Simulation summary

Na3InU3Se8 (space group R-3m)
functional: r²SCAN+rVV10
site-resolved magnetic moment (In): 0.04 μB
site-resolved magnetic moment (U): 2.40 μB